With DFT (r2SCAN), we obtain for MgAg2SnSe4 (I-42m) (+0.5% biaxial strain in the (100) plane) a lowest ω_opt(Γ) (< 0 if imaginary) of 35.30 cm-1. Calculations on Li₅PuSe₄ (Immm) with DFT (r2SCAN) yield a distance to the convex hull of 39 meV/atom, an atomization energy per atom of 3.65 eV per atom, a volumetric mass density of 4.53 g/cc and a ΔE_f with SOC of -1.511 eV per atom. Calculations on an Im3̄m niobium (110)/Ia3̄ lanthanum oxide (110) junction with r²SCAN+rVV10 (remark: this method failed a lab check: work of separation) yield an interfacial work of separation of 1.43 J m⁻². Calculations on RbKCu₂C₄ (Pmmm) (2/2 superlattice) with hybrid DFT (HSE06) yield a V/N of 25 Å^3/atom. With DFT (r2SCAN), we obtain for C₆H₇N₃O₃ (P2₁/c) ((001)-plane biaxial strain: +1.6%) (remark: doubtful) an electron effective mass of 5.20 m0. With DFT (r2SCAN), we obtain for LiSr₂ReN₄ (P2₁/m) a relative change in cell parameter a (%) for a relative volume change of 1% of 0.24, a Δb/b (%) per 1% ΔV/V of 0.35 and a percent c-axis strain at 1% volumetric strain of 0.41. With rev-vdW-DF2, we obtain for Mo2SSe3 (P1) an energy difference ΔE with respect to the Pm ordered configuration of 19.97 meV/atom. Calculations on a fluorine dopant on an oxygen site complexed with an aluminum dopant on a gallium site (F_O–Al_Ga) in β-gallia with hybrid DFT (HSE06) yield a magnetic moment (q = +1) of 0 μB. Calculations on Ba₃Au₂P₄ (C2/m) with r²SCAN+rVV10 yield a ρ × λ (worst axis) of 99.0 ×10⁻¹⁶ Ω m². Calculations on an I4/mmm titanium hydride (101)/Pna2₁ magnesium silicon nitride (010) junction with r²SCAN+rVV10 (remark: this method failed a lab check: work of separation) yield an interfacial work of separation of 1.67 J m⁻². With DFT (PBEsol), we obtain for MgPbZn2Se4 (I-42m) a volumetric mass density of 5.237 g/cc, an avg. NN distance r_NN of 2.543 Å, an a-axis length of 5.943 Å, a unit-cell edge length c of 12.18 Å and a ⟨d⟩ from the Pb site to its 4 NNs of 2.897 Å. With r²SCAN+rVV10, we obtain for a Fd3̄m LuRh₂ (100)/Fm3̄m strontium oxide (100) junction (remark: this method failed a lab check: work of separation) an interfacial work of separation of 1.63 J m⁻². Calculations on BaThInP3 (Cmcm) with DFT (r2SCAN) yield an E_form of -1.2 eV per atom. Calculations on Zr₆NbIr₅ (Cmmm) with DFT (r2SCAN) yield an unscreened free-electron (Drude) plasma energy of 4.31 eV, a minimum principal-axis bare plasma energy ħω_p,min of 4.00 eV, a lowest-energy plasmon of 11.85 eV, a plasmonic quality factor −ε_1/ε_2 at 633 nm of 0.16, a solar absorptance of an opaque sample of 38 % and a visible light transmittance of a 10 nm film of 19 %. Calculations on La₂GaAlO₆ (R3̄) with hybrid DFT (HSE06) yield an E_form of -3.1 eV per atom. With r²SCAN+U, we obtain for Ba₂LaFe₂O₇ (I4/mmm) a main component V_zz of the EFG tensor at Ba of 1.00 ×10²¹ V/m², an EFG asymmetry (Ba) of 0.00, a Ba NQCC (absolute value) of 5.71 MHz, a frequency of the uppermost Ba NQR line of 2.85 MHz, a main component V_zz of the EFG tensor at La of 0.09 ×10²¹ V/m² and an EFG asymmetry (La) of 0.00. Calculations on CeBr2Cl (P21/m) with r²SCAN+U yield a distance to the convex hull of 0.0 meV/atom and a volumetric mass density of 4.72 g/cc. Calculations on B2O3 (Cmcm) with strained cells' stresses (r²SCAN) yield a longitudinal modulus used as AMSET input of 107 GPa. With DFT (r2SCAN), we obtain for the 99Ru Mössbauer effect in WRu₃ (Pmm2) a mean IS (vs. metallic Ru) of 0.02 mm/s. With DFT (r2SCAN), we obtain for the 57Fe Mössbauer effect in Ti₆Fe₅Ru (Immm) an average isomer shift relative to α-Fe of -0.24 mm/s. With MACE-MPA-0 (machine-learned potential), we obtain for ScNbMnFe (P4̄3m) a B_0 of 121 GPa. Calculations on Ba₂Au₂Sn (C2/c) with DFT (r2SCAN) yield an unscreened free-electron (Drude) plasma energy of 1.86 eV, a minimum principal-axis bare plasma energy ħω_p,min of 1.27 eV, a lowest-energy plasmon of 9.13 eV, a plasmonic quality factor −ε_1/ε_2 at 633 nm of 0.24, a solar absorptance of an opaque sample of 45 % and a visible light transmittance of a 10 nm film of 36 %. Calculations on RhPd8Au2 (C2/m) with r²SCAN + spin-orbit coupling yield a magnetocrystalline anisotropy field μ₀H_A of 1.5 T, a hardness parameter κ of 1.63, an upper limit of the energy product of 17 kJ/m³ and a μ₀M_spin of 0.29 T. Calculations on NiPtF₆ (P3̄1c) (at T = 600 K) with r²SCAN+U yield a median mean free path of heat-carrying phonons of 16 nm, a median velocity of the phonons responsible for heat conduction of 2.3 km/s and a thermal-conductivity-weighted median phonon lifetime of 6.5 ps. Calculations on USn3 (P4/mmm) (+4.5% biaxial strain in the (110) plane) with DFT (PBEsol) yield a DOS near E_F (about ±0.4 eV) of 1.739 states/eV per atom, a strain energy of 44.88 meV/atom and a mean in-plane normal stress in the tension-positive convention of 6.094 GPa. Calculations on AsSeS (P2₁) with HSE06 + spin-orbit coupling yield a thermopower S (undoped, best-conducting direction, 900 K) of 344 μV/K, an intrinsic thermopower along the second most conductive direction at 900 K of -437 μV/K and an undoped Seebeck coefficient along the third-best conducting direction at 900 K of -514 μV/K. With PBEsol+DMFT, we obtain for Sc substituting for Hf (site 2 of 2) in Hf2ZrVN4 (R3m) (1 in 8) (remark: doubtful: the cells may differ in a second way, such as a distortion that only some of them made, so their differences needn't come from the stated change) a largest screened d-shell local moment in the paramagnetic phase of 0.815 μB and a maximum equal-time d-shell moment of 1.936 μB. Calculations on Ca₄Au₃ (R3̄m) with DFT (r2SCAN) yield a λ at the reflectance dip of 410 nm and a dip reflectance of 23 %. With r²SCAN+U, scaled to measurement, we obtain for CdInBr3 (Pnma) a r2SCAN+U-derived photon energy of Mn(II) emission of 1.95 eV. Calculations on ZrS₂O₆ (P3̄m1) (same cell size and shape as ZrSe₂O₆) with G0W0+BSE yield a ground-state direct-exciton binding energy of 0.821 eV, an E_X (lowest bright state) of 4.612 eV and a RI at 589 nm (incl. excitons) of 1.938. Calculations on conduction electrons in SrInTaO₅ (C2/c) with HSE06 + spin-orbit coupling yield a (PF/τ)_max (300 K) of 2.8 ×10¹⁰ W/(m K² s), a (PF/τ)_max (600 K) of 7.6 ×10¹⁰ W/(m K² s) and a (PF/τ)_max (900 K) of 13 ×10¹⁰ W/(m K² s). Calculations on Sc₃Ir₃Ge₂Si (P6̄2m) with DFT (r2SCAN) yield a shear elastic modulus of 104 GPa, a Young's modulus of 262 GPa, a lateral contraction ratio ν of 0.26, a volumetric mass density of 10.2 g/cc, an inverse volume compressibility of 179 GPa and a universal anisotropy factor A_U of 0.03.